Calculated properties

Pd3Si (space group Pnma) | SCAN | unit cell volume 228.3 Å³ | number of formula units Z 4
Sr2HfZrO6 (space group C2/m) | MACE-MPA-0+D3(BJ) (machine-learned potential) | cell volume 278.7 Å³ | number of formula units Z 2 | volume per atom 13.93 Å³
Hf3Ni5 intermetallic (space group No. 63) | DFT (r2SCAN) | unit-cell volume (Z = 4) 459.5 Å³
Ba31YO31N (space group No. 99) | r2SCAN0 | volume of the conventional unit cell 1334 Å³ | number of atoms in the cell 64
Zr2N (zirconium nitride) (space group No. 164) | hybrid DFT (HSE06) | unit-cell volume 48.86 Å³ | number of atoms in the cell 3
Na2In2GeSe6 (space group No. 9) | hybrid DFT (HSE06) | unit cell volume 1311 Å³ | number of atoms in the cell 44
Mn3Fe4Co intermetallic (space group No. 12) | DFT (PBEsol) | volume of the conventional unit cell 173.5 Å³ | number of atoms in the cell 16 | volume per atom 10.84 Å³
MnSnNi6 intermetallic (space group No. 225) | PET-OMat-S (machine-learned potential) | unit cell volume (Z = 4) 388.3 Å³
LaNbO4 (space group P2/c) | SOGGA | conventional cell volume 160.7 Å³ | number of atoms in the cell 12 | volume per atom 13.39 Å³
TaNi3AlGa intermetallic (space group No. 47) | MACE-MPA-0 (machine-learned potential) | conventional cell volume (12 atoms) 154.3 Å³
Pt4SiPb3 (space group No. 6) | DFT (PBEsol) | volume of the conventional unit cell 160.2 Å³ | number of atoms in the cell 8
V5S8 (vanadium sulfide) (space group No. 12) | r2SCAN+rVV10 | volume of the conventional unit cell 444.1 Å³ | number of formula units Z 2
Y12In3Al (space group P4/mmm) | DFT (r2SCAN) | unit-cell volume 458.4 Å³ | number of atoms in the cell 16
BaPb2P2 (barium lead phosphide) (space group No. 160) | DFT (r2SCAN) | cell volume V (hexagonal axes, 15 atoms) 466.5 Å³ | volume per atom 31.10 Å³
Dy5P4S (space group I4/m) | DFT (r2SCAN) | unit cell volume 447.0 Å³ | number of atoms in the cell 20
Ca3PbH2 (calcium lead hydride) (space group No. 63) | DFT (r2SCAN) | unit cell volume 534.2 Å³ | number of atoms in the cell 24